DFT results

| Compound | Space group | Method | Minimum first-shell distance around As [Å] | Maximum first-shell As–neighbour separation r$_{max}$ [Å] |
|---|---|---|---|---|
| As4S5 | P21/m | r2SCAN+D3(BJ) | 2.245 | 2.539 |